crystal  symmetry  method  result
orthorhombic CuRh$_{2}$La$_{2}$Ge$_{3}$  Amm2  r2SCAN meta-GGA  volume of the conventional unit cell 316.2 Å³; number of atoms in the cell 16; volume per atom 19.76 Å³
tetragonal Ga$_{2}$Ir$_{2}$Fe$_{2}$TiHf  P$\bar{4}$m2  r2SCAN meta-GGA  conventional cell volume 111.0 Å³; number of formula units Z 1